Computed values

revPBE gives diiron arsenide (P4/nmm, no. 129) a volume of the unit cell (Z = 2) of 81.36 Å³.
MACE-MPA-0 (machine-learned potential) gives gadolinium scandium oxide (P3m1, no. 156) a volume of the unit cell (Z = 1) of 64.87 Å³.
PET-MAD-S 1.6 (machine-learned potential) gives AgPt4Y (F-43m, no. 216) a volume of the unit cell (24 atoms) of 428.7 Å³ and a volume per atom of 17.86 Å³.
MACE-MPA-0 (machine-learned potential) predicts that PtSnMoTe6 (Cm, no. 8) has a volume of the unit cell (18 atoms) of 520.1 Å³.
TM gives scandium monoantimonide (P2_13, no. 198) a volume of the unit cell (8 atoms) of 183.1 Å³.
PET-OMAD-S+D3(BJ) (machine-learned potential) predicts that ZnCdHg2Te4 (P-42m) has a volume of the unit cell of 252.3 Å³ and a number of atoms in the cell of 8.
HSE06 predicts that CaBe2N2 (P4/mbm) has a volume of the unit cell (Z = 2) of 107.5 Å³ and a volume per atom of 10.75 Å³.
r2SCAN+D3(BJ) gives C14H8N2 (P2_1, no. 4) (remark: doubtful: two programs disagree under rVV10) a volume of the unit cell (Z = 2) of 485.6 Å³ and a volume per atom of 10.12 Å³.